hybrid DFT (HSE06) run on O12Re2Sr4Zn in #166 finished: calculated smallest direct band-gap energy Eg,dir = 3.30 eV, calculated energy gap including spin-orbit interaction = 3.24 eV, calculated lowest direct bandgap including spin-orbit interaction = 3.24 eV
DFT (r2SCAN) run on B4Co4Ho in #137 finished: max. spin moment in a sphere (excl. 4f moments) = 0.63 μ_B, stabilization energy of the best altermagnetic state over the best competing magnetic state = -31 meV per magnetic atom
DFT (r2SCAN) run on Mn3Sc2Si in #5 finished: largest magnetic moment from the spin density integrated over an atomic sphere = 3.38 μ_B
PET-MAD-S 1.6 (machine-learned potential) run on Ga2S2Te in #9, uniaxial strain ε = -3% along [100] (remark: without LO-TO splitting) finished: maximum zone-center phonon frequency (no LO-TO splitting) = 387 cm-1
DFT (r2SCAN) run on cubic GaMn2Ni finished: number of 4p electrons per gallium atom in filled states = 3.0, occupied Ga 4p band center relative to the Fermi level = -3.67 eV
hybrid DFT (HSE06) run on AlCTaTi in #187 finished: electronic DOS in a window of about ±0.4 eV centered on the Fermi energy = 0.249 states/eV per atom
DFT (r2SCAN) run on KPd2O3 in R-3m, at 600 K finished: median mean free path of heat-carrying phonons = 13 nm, median speed of heat-carrying phonons = 2.8 km/s, median heat-carrier lifetime = 4.7 ps
PET-MAD-S 1.6 (machine-learned potential) run on CsAgPSe3 in P21/c, neutral Se vacancy (site 2 of 3), 24-atom cell, from the pure elements finished: ΔEf = 1.1 eV
DFT (r2SCAN) run on FeHf2V3 in #166 finished: calculated energy gap including spin-orbit interaction = 0.00 eV
r2SCAN+rVV10 with HSE06 band edges run on ordered CdTe0.5Se0.25S0.25 in #121, F_Te finished: zero-phonon transition energy for hole capture by the q = -1 defect = 0.87 eV, lattice relaxation energy for hole capture by the -1 charge state = 0.46 eV, average phonon energy for hole capture in charge state -1 = 15 meV, lower bound on the HR factor for hole capture at charge -1 = 30.3, classical NMP hole-capture barrier (initial charge state -1) = 0.09 eV, PL band maximum ħω_max for radiative capture of a VBM hole in charge state -1 = 0.41 eV
DFT (r2SCAN) run on CaFeIrP2 in #119 finished: elastic tensor component C11 = 225 GPa, elastic tensor component C12 = 49.3 GPa, elastic tensor component C13 = 47.4 GPa, elastic tensor component C33 = 88.4 GPa, elastic tensor component C44 = 71.5 GPa, elastic tensor component C66 = 28.2 GPa
DFT (r2SCAN) run on MnRu4Zr5 in #123 finished: Fermi-level DOS projected onto Zr 4d orbitals (per eV per Zr atom) = 0.42, Fermi-level DOS projected onto Mn 3d orbitals (per eV per Mn atom) = 0.90, Fermi-level DOS projected onto Ru 4d orbitals (per eV per Ru atom) = 0.27
DFT (r2SCAN) run on AgAuZr6 in #200 finished: bulk modulus B0 = 114 GPa
SCAN0 run on rhombohedral Bi2Se3 in R-3m, Ga substituting for Bi, 1 in 14 finished: calculated maximum gap around the Fermi energy = 1.963 eV, calculated highest occupied to lowest unoccupied eigenvalue gap = 1.963 eV; vs experimental value: undoped Bi2Se3 (tetradymite type, R-3m): band gap = 0.28 eV
PET-OMAD-S (machine-learned potential) run on As2B3InSb2 in #8 finished: lowest ω_opt(Γ) (< 0 if imaginary) = 55.81 cm-1
r2SCAN+U run on BiCr2O6Sc in #146 finished: effective mass of electrons = 2.00 m₀
r2SCAN+SOC run on K2NaPO4 in I-4 finished: valence-band spin-splitting energy = 0.00 meV, spin splitting of the conduction band = 0.00 meV
HSEsol run on B2 RhAl, Bi incorporated on the Al sublattice, 1 out of 16 finished: electronic DOS in a window of about ±0.4 eV centered on the Fermi energy = 0.350 states/eV per atom
WC run on FeSi in Pm-3m, In substituting for Si, 1 in 16 (remark: doubtful: the average over energy may be far from the value at the Fermi level itself, and can even change the other way) finished: electronic DOS in a window of about ±0.4 eV centered on the Fermi energy = 0.321 states/eV per atom
r2SCAN+rVV10 run on AsBr3F6 in #2 finished: number of 4s electrons per arsenic atom in filled states = 0.6, centroid of the occupied As 4s PDOS (E_VBM = 0) = -10.33 eV, number of 4p electrons per arsenic atom in filled states = 0.9, centroid of the occupied As 4p PDOS (E_VBM = 0) = -6.57 eV, number of 4p electrons per bromine atom in filled states = 4.6, centroid of the occupied Br 4p PDOS (E_VBM = 0) = -2.35 eV
DFT (r2SCAN) run on C5La4 in #55, (201)-oriented surface (remark: on (201), with the saddle 0.56 eV below the gas) finished: r2SCAN activation energy for N2 dissociation from the gas phase = 0.00 eV
DFT (r2SCAN) run on CaInPd6 in #187 finished: N(EF) = 0.67 per eV per atom
DFT (r2SCAN) run on Hf4Ru7Si6 in #229 finished: average volume per atom = 15 Å3/atom
r2SCAN+U run on Ni(VO)2(PO4)2 in P21/c finished: elastic tensor component C44 = 77.9 GPa, elastic tensor component C55 = 69.3 GPa, elastic tensor component C66 = 79.1 GPa, elastic tensor component C15 = 40.4 GPa, elastic tensor component C25 = 4.7 GPa, elastic tensor component C35 = 36.0 GPa
hybrid DFT (HSE06) run on CaO8P2Pa in #2 finished: size of the largest magnetic moment inside any protactinium atomic sphere = 0.84 μ_B
DFT-PBEsol run on ordered Cd0.25Hg0.25Zn0.5Se in #160 finished: G_Hill = 19.41 GPa, Young's modulus (Voigt–Reuss–Hill average) = 52.24 GPa, elastic constant C11 = 84.33 GPa, elastic constant C12 = 41.34 GPa, elastic constant C13 = 39.33 GPa, elastic constant C33 = 101.1 GPa
DFT (r2SCAN) run on Cu2Ge3O8 in #12, calculated at 600 K finished: lattice thermal conductivity κL of an individual 100 nm crystallite along the a axis = 3.1 W/m-K, lattice thermal conductivity along the b axis within a single 100 nm grain = 4.7 W/m-K, lattice thermal conductivity along the c axis within a single 100 nm grain = 4.1 W/m-K
DFT (r2SCAN) run on ScSe3Ti in #12 finished: closest Ti–Se contact distance = 2.54 angstrom, closest Sc–Se contact distance = 2.67 angstrom
DFT (r2SCAN) run on S2Se4TaW2 in #156 (remark: doubtful: it includes the strain energy of another functional's geometry) finished: E_f = -0.6 eV per atom
hybrid DFT (HSE06) run on Cs2O2Zn in #14 finished: calculated Eg = 3.1 eV
DFT (r2SCAN) run on B2Ir5Mg2Zn in #127 finished: absorptive part ε2 of the complex permittivity for 633 nm light = 12
DFT (r2SCAN) run on Mg2Ag3Zn in Cmmm finished: principal EFG component Vzz at the Mg site = 0.17 ×10²¹ V/m², electric field gradient asymmetry η at the magnesium nucleus = 0.56, magnitude of the Mg quadrupole coupling constant = 0.842 MHz, highest Mg NQR frequency = 0.239 MHz, principal EFG component Vzz at the Zn site = -1.20 ×10²¹ V/m², electric field gradient asymmetry η at the zinc nucleus = 0.02